DFT results

CaZnIn4 [Cmcm] was studied in r2SCAN, where its calcium 3d density of states at the Fermi energy per eV per calcium atom equals 0.31, its zinc 3d density of states at the Fermi energy per eV per zinc atom equals 0.010, its indium 5s density of states at the Fermi energy per eV per indium atom equals 0.12 and its indium 5p density of states at the Fermi energy per eV per indium atom equals 0.29.

CrPd6Cu [P4/mmm] was studied in r2SCAN, where its chromium 3d density of states at the Fermi energy per eV per chromium atom equals 1.34, its palladium 4d density of states at the Fermi energy per eV per palladium atom equals 1.28 and its copper 3d density of states at the Fermi energy per eV per copper atom equals 0.24.

Ni3Zn2P [R-3m] was studied in r2SCAN, where its nickel 3d density of states at the Fermi energy per eV per nickel atom equals 0.67, its zinc 3d density of states at the Fermi energy per eV per zinc atom equals 0.007 and its phosphorus 3p density of states at the Fermi energy per eV per phosphorus atom equals 0.38.

Within r2SCAN, YHfAl4 [F-43m] is found to have an yttrium 4d density of states at the Fermi energy per eV per yttrium atom of 0.42, a hafnium 5d density of states at the Fermi energy per eV per hafnium atom of 0.72 and an aluminum 3p density of states at the Fermi energy per eV per aluminum atom of 0.058.

Within r2SCAN, Na2US3 [C2/m] is found to have a uranium 6d density of states at the Fermi energy per eV per uranium atom of 0.051, a uranium 5f density of states at the Fermi energy per eV per uranium atom of 0.77 and a sulfur 3p density of states at the Fermi energy per eV per sulfur atom of 0.033.

Within r2SCAN, Ba3Ga5 [P63/mmc] is found to have a barium 5d density of states at the Fermi energy per eV per barium atom of 0.39, a gallium 4s density of states at the Fermi energy per eV per gallium atom of 0.022 and a gallium 4p density of states at the Fermi energy per eV per gallium atom of 0.30.

LaAuZn2In [I-4m2] was studied in r2SCAN, where its lanthanum 5d density of states at the Fermi energy per eV per lanthanum atom equals 1.68, its lanthanum 4f density of states at the Fermi energy per eV per lanthanum atom equals 0.10, its gold 5d density of states at the Fermi energy per eV per gold atom equals 0.12, its zinc 3d density of states at the Fermi energy per eV per zinc atom equals 0.016, its indium 5s density of states at the Fermi energy per eV per indium atom equals 0.037 and its indium 5p density of states at the Fermi energy per eV per indium atom equals 0.64.

Within r2SCAN, Sr3Mg7Zn2 [R-3m] is found to have a strontium 4d density of states at the Fermi energy per eV per strontium atom of 1.07 and a zinc 3d density of states at the Fermi energy per eV per zinc atom of 0.005.

Y2IrZn [P21/m] was studied in r2SCAN, where its yttrium 4d density of states at the Fermi energy per eV per yttrium atom equals 0.95, its iridium 5d density of states at the Fermi energy per eV per iridium atom equals 0.26 and its zinc 3d density of states at the Fermi energy per eV per zinc atom equals 0.009.

Within r2SCAN, LaYMn2Si2 [P4mm] is found to have a lanthanum 5d density of states at the Fermi energy per eV per lanthanum atom of 0.79, a lanthanum 4f density of states at the Fermi energy per eV per lanthanum atom of 0.076, an yttrium 4d density of states at the Fermi energy per eV per yttrium atom of 0.60, a manganese 3d density of states at the Fermi energy per eV per manganese atom of 0.60 and a silicon 3p density of states at the Fermi energy per eV per silicon atom of 0.080.

Within r2SCAN, Zr3Mn2Ag [P4/mmm] is found to have a zirconium 4d density of states at the Fermi energy per eV per zirconium atom of 0.87, a manganese 3d density of states at the Fermi energy per eV per manganese atom of 0.41 and a silver 4d density of states at the Fermi energy per eV per silver atom of 0.054.

Mg17AgZn11 [Cm] was studied in r2SCAN, where its silver 4d density of states at the Fermi energy per eV per silver atom equals 0.031 and its zinc 3d density of states at the Fermi energy per eV per zinc atom equals 0.006.

Within r2SCAN, Cu3Ag [Cmcm] is found to have a copper 3d density of states at the Fermi energy per eV per copper atom of 0.098 and a silver 4d density of states at the Fermi energy per eV per silver atom of 0.054.

Sc5As4P [I4/m] was studied in r2SCAN, where its scandium 3d density of states at the Fermi energy per eV per scandium atom equals 0.13, its arsenic 4s density of states at the Fermi energy per eV per arsenic atom equals 0.00, its arsenic 4p density of states at the Fermi energy per eV per arsenic atom equals 0.077 and its phosphorus 3p density of states at the Fermi energy per eV per phosphorus atom equals 0.063.

Cu5Au4Zn [C2/m] was studied in r2SCAN, where its copper 3d density of states at the Fermi energy per eV per copper atom equals 0.099, its gold 5d density of states at the Fermi energy per eV per gold atom equals 0.096 and its zinc 3d density of states at the Fermi energy per eV per zinc atom equals 0.006.

ZnIn2GaSn2 [Ibam] was studied in r2SCAN, where its tin 5p density of states at the Fermi energy per eV per tin atom equals 0.45.